Compound  Space group  experiment  Theory  Result
orthorhombic CoLaS₃  Pnma  -  r²SCAN  distance to the convex hull 71 meV per atom; cohesive energy 4.95 eV per atom; D_calc 5.25 g/cc
monoclinic PdBaKF₆  Cm  -  r²SCAN  distance to the convex hull 10 meV per atom; cohesive energy 4.16 eV per atom; D_calc 4.96 g/cc
tetragonal HfBaN₂  P4/nmm  -  r²SCAN  distance to the convex hull 0.0 meV per atom; cohesive energy 6.07 eV per atom; D_calc 7.97 g/cc; formation energy per atom including spin-orbit coupling -1.574 eV per atom
triclinic IrCuAcO₅  P1̄  -  r²SCAN+U  distance to the convex hull 11 meV per atom; D_calc 9.24 g/cc; formation energy per atom including spin-orbit coupling -1.851 eV per atom
hexagonal AuRb₃F₈  P6₃mc  -  r²SCAN  distance to the convex hull 30 meV per atom; cohesive energy 3.12 eV per atom; D_calc 4.61 g/cc; formation energy per atom including spin-orbit coupling -2.087 eV per atom
monoclinic CsHSeO₄  P2₁/c  -  r²SCAN  distance to the convex hull 0.0 meV per atom; cohesive energy 3.62 eV per atom; D_calc 3.72 g/cc
tetragonal Mn₂Ac₂O₃Se₂  I4/mmm  -  r²SCAN  distance to the convex hull 0.0 meV per atom; cohesive energy 5.54 eV per atom; D_calc 7.45 g/cc; formation energy per atom including spin-orbit coupling -2.528 eV per atom
monoclinic Ca₃K₂Cl₈  C2/m  -  r²SCAN+rVV10  distance to the convex hull 31 meV per atom; cohesive energy 4.11 eV per atom; D_calc 2.00 g/cc
LiTiMoO4  Cmcm  -  r²SCAN+U  distance to the convex hull 46 meV per atom; D_calc 4.41 g/cc
Ag2HgCl2F2  C2/m  -  r²SCAN  distance to the convex hull 50 meV per atom; cohesive energy 2.52 eV per atom; D_calc 6.23 g/cc; formation energy per atom including spin-orbit coupling -1.000 eV per atom
hexagonal SiO₂  P6₃22  SiO2 (amorphous, fused quartz): density = 2200 kg/m³ (298 K); SiO2 (phase not stated): cohesive energy = 6.43 eV per atom (heats of formation)  r²SCAN  distance to the convex hull 13 meV per atom; cohesive energy 6.46 eV per atom; D_calc 2.12 g/cc
monoclinic SnRb₂SbH  P2₁/m  -  r²SCAN+rVV10  distance to the convex hull 0.0 meV per atom; cohesive energy 2.47 eV per atom; D_calc 3.99 g/cc; formation energy per atom including spin-orbit coupling -0.423 eV per atom